When TiZn₄Zr (F4̄3m) is calculated with MACE-MPA-0 (machine-learned potential), the unit cell volume is 382.9 Å³ and the number of formula units Z is 4.
When HoAuIn (P-62m) is calculated with DFT (PBEsol), the unit cell volume is 196.4 Å³ and the number of formula units Z is 3.
We ran r2SCAN meta-GGA on ZrTiCu2Si4 (P4mm) and found that its conventional cell volume is 116.2 Å³ and its number of atoms in the cell is 8.
When O₂₄Pb₇ZnZr₈ (P1) is calculated with DFT (PBEsol), the unit cell volume (Z = 1) is 573.6 Å³.
When AgCdCuS₂Se₂Sn (P1) is calculated with r2SCAN meta-GGA, the cell volume is 195.3 Å³ and the number of atoms in the cell is 8.
We ran PET-OMat-S (machine-learned potential) on Al₂NbNi₄Ti (R3̄m) and found that its unit-cell volume (hexagonal axes, Z = 3) is 314.4 Å³.
When Ag₂GeHgTe₄ (I4̄2m) is calculated with optPBE-vdW, the unit-cell volume (Z = 2) is 540.2 Å³ and the volume per atom is 33.76 Å³.
When RaS (radium sulphide) (Fm3̄m) is calculated with DFT (PBEsol), the conventional cell volume (Z = 4) is 278.0 Å³.
When AgCoO₄ (Amm2) is calculated with DFT (PBE), the volume of the unit cell is 129.4 Å³, the number of atoms in the cell is 12 and the volume per atom is 10.79 Å³.
When Ba₂O₆TiZr (P4/mmm) is calculated with DFT (PBEsol), the volume of the unit cell (10 atoms) is 136.6 Å³.
We ran PET-MAD-S 1.6 (machine-learned potential) on CdMgPbS₅Sn₂ (Amm2) and found that its volume of the unit cell is 928.7 Å³, its number of formula units Z is 4 and its volume per atom is 23.22 Å³.
We ran r2SCANh on Ba₃F₄Se (R3̄m) and found that its volume of the conventional unit cell (hexagonal axes, 24 atoms) is 570.5 Å³.
When defect chalcopyrite zinc indium telluride is calculated with r2SCAN+rVV10, the unit-cell volume is 467.7 Å³ and the number of atoms in the cell is 14.
When Cs2Be2PAs (P-6m2) is calculated with PET-OMat-S (machine-learned potential), the unit cell volume (6 atoms) is 154.4 Å³.
We ran r2SCAN meta-GGA on In₃SrZn₂ (C2/m) and found that its unit-cell volume (Z = 4) is 585.4 Å³.
When C49 hafnium digermanide is calculated with r2SCAN+rVV10, the unit-cell volume (12 atoms) is 211.2 Å³.
We ran r2SCAN meta-GGA on H-phase CSTi₂ and found that its unit cell volume is 99.69 Å³ and its number of formula units Z is 2.
When Ba₄Bi₂O₁₁Sr₂ (I4/m) is calculated with r2SCAN meta-GGA, the unit-cell volume is 674.1 Å³ and the number of formula units Z is 2.
When SrHfPt2 (Amm2) is calculated with PET-OMAD-S (machine-learned potential), the cell volume (Z = 2) is 171.8 Å³.
When NiC2N2Se2 (C2/m) is calculated with DFT-LDA, the volume of the conventional unit cell (14 atoms) is 225.0 Å³.
We ran r2SCAN+U on NiCr₂O₇ (nickel(II) dichromate) (P1̄) and found that its unit-cell volume (20 atoms) is 328.0 Å³.
We ran revTPSS on L21 AlNbNi₂ and found that its volume of the unit cell is 208.6 Å³, its number of formula units Z is 4 and its volume per atom is 13.04 Å³.
When BiCdGeP (I2₁2₁2₁) is calculated with r2SCAN+rVV10, the unit cell volume is 439.3 Å³ and the number of formula units Z is 4.
When C₄Cl₆N₂ (P2/m) is calculated with r2SCAN+D4, the unit cell volume is 313.2 Å³ and the number of atoms in the cell is 12.